Calculated properties

Q: What does r2SCAN+rVV10 give for the (10-1) surface of Y4CuTe2Se (space group P2/m) (ending in Y over TeSe and, on the other side, ending in Y2CuTe over Y)?
A: The average surface energy is 0.81 J/m^2 and the average isotropic surface stress (positive = tensile) is 1.2 N/m.

Q: What does r2SCAN meta-GGA give for a hexagonal Y8CuAl3(10-11) slab (space group #186) (Y-terminated, with 2 Y beneath and, on the other side, YAl2-terminated, with Y beneath)?
A: The average surface energy is 1.19 J/m^2 and the average isotropic surface stress (positive = tensile) is 1.0 N/m.

Task: estimate the r2SCAN meta-GGA result for a tetragonal Y3ZrZn4(201) slab (space group #123) (Zn-terminated, with Y, Zn, Y, Zn and Zr beneath and, on the other side, Y-terminated, with Zn and Zr beneath).
Answer: average surface energy 1.49 J/m^2 and average isotropic surface stress (positive = tensile) 0.8 N/m

Task: estimate the r2SCAN meta-GGA result for the (011) surface of MnFeCo6 (space group Amm2) (ending in 2 Co over 2 Co and FeCo and, on the other side, ending in MnCo over FeCo).
Answer: average surface energy 2.63 J/m^2 and average isotropic surface stress (positive = tensile) 1.9 N/m